Crystal	Space group	System	Method	Remark	Result
trigonal SnGeSiO6	P312	-	DFT (r2SCAN)	-	powder d 0.27 pm/V; largest d with pump and harmonic polarised alike 0.39 pm/V; Miller ratio 0.012 pm/V
tetragonal AcOBr	P4/nmm	temperature: 300 K	DFT (r2SCAN)	-	cubic forces at classical thermal displacements percent of harmonic 14; four phonon percent of heat carrying phonons scattering 12; tunnelling percent of conductivity 2
tetragonal MnAg2AsS4	I-4	-	DFT (r2SCAN)	has imaginary modes; may be too low, without LO-TO splitting	highest phonon frequency 306 cm-1
tetragonal Sn2Au	I4/mcm	-	hybrid DFT (HSE06)	doubtful: it relaxed to a cell whose proportions differ from the given one's by over 8%	density of states within about 0.2 eV of the Fermi level 0.363 states/eV per atom
Sr2LaF7	P3m1	-	DFT (r2SCAN)	-	refractive indices for light polarised (across c) 1.563; refractive indices for light polarised (along c) 1.542
tetragonal AuCs2O2	I4/mmm	-	hybrid DFT (HSE06)	-	calculated least direct gap 1.70 eV
tetragonal AgK2RbO2	I4/mmm	-	DFT (r2SCAN)	-	lowest optical phonon at the zone centre (negative if imaginary) 58.77 cm⁻¹; mean lattice thermal conductivity at 300 K 1.461 W/(m K); lattice thermal conductivity across the c axis at 300 K 1.304 W/(m K); lattice thermal conductivity along the c axis at 300 K 1.775 W/(m K); mean lattice thermal conductivity at 300 K with a single isotope of each element 1.466 W/(m K)
Sr3Te4O11	P-1	holes	HSE06 + spin-orbit coupling	-	Seebeck coefficient at 300 K (doping 1e+18 per cm³) 704 μV/K; Seebeck coefficient at 300 K (doping 1e+19 per cm³) 506 μV/K; Seebeck coefficient at 300 K (doping 1e+20 per cm³) 310 μV/K; Seebeck coefficient at 300 K (doping 1e+21 per cm³) 125 μV/K